## BNa2O5U (Cmcm)
r²SCAN+U results
rms vibrational amplitude of sodium along a single axis at T = 0 K: 0.077 angstrom
rms vibrational amplitude of uranium along a single axis at T = 0 K: 0.027 angstrom
rms vibrational amplitude of boron along a single axis at T = 0 K: 0.054 angstrom
rms vibrational amplitude of oxygen along a single axis at T = 0 K: 0.066 angstrom

## AlBiO6Te (P-31c)
r2SCAN results
rms vibrational amplitude of bismuth along a single axis at T = 0 K: 0.032 angstrom
rms vibrational amplitude of aluminum along a single axis at T = 0 K: 0.044 angstrom
rms vibrational amplitude of tellurium along a single axis at T = 0 K: 0.028 angstrom
rms vibrational amplitude of oxygen along a single axis at T = 0 K: 0.054 angstrom

## CsCdAsO4 (P21/m)
r2SCAN results
rms vibrational amplitude of cesium along a single axis at T = 0 K: 0.049 angstrom
rms vibrational amplitude of cadmium along a single axis at T = 0 K: 0.042 angstrom
rms vibrational amplitude of arsenic along a single axis at T = 0 K: 0.041 angstrom
rms vibrational amplitude of oxygen along a single axis at T = 0 K: 0.067 angstrom

## Sr2CaBN3 (P4/mmm)
r2SCAN results
rms vibrational amplitude of strontium along a single axis at T = 0 K: 0.040 angstrom
rms vibrational amplitude of calcium along a single axis at T = 0 K: 0.056 angstrom
rms vibrational amplitude of boron along a single axis at T = 0 K: 0.064 angstrom
rms vibrational amplitude of nitrogen along a single axis at T = 0 K: 0.069 angstrom